DFT results

Ti6O (P-31m), +2% strain along the [0001] axis, no transverse cell relaxation; PBEsol+DMFT; Sommerfeld coefficient 14.602 mJ/(mol K²)
Ta4RuCo7 (P2/m), -1.2% biaxial strain in the (001) plane; PBEsol+DMFT; Sommerfeld coefficient 57.84 mJ/(mol K²)
TaPd2Cu (P4/mmm), (110) slab, 4.0 Å thick film; PBEsol+DMFT; Sommerfeld coefficient 7.824 mJ/(mol K²)
CoCu3 (I4/mmm); PBEsol+DMFT; Sommerfeld coefficient 60.20 mJ/(mol K²)
NiPt3 (Pmmm); PBEsol+DMFT; Sommerfeld coefficient 22.420 mJ/(mol K²)
NiAu2CuSn4 (C2/m); PBEsol+DMFT; Sommerfeld coefficient 6.600 mJ/(mol K²)
Ta2MoFe (P4/mmm); PBEsol+DMFT; Sommerfeld coefficient 9.624 mJ/(mol K²)
TaRh2B4 (Immm); PBEsol+DMFT; Sommerfeld coefficient 3.997 mJ/(mol K²)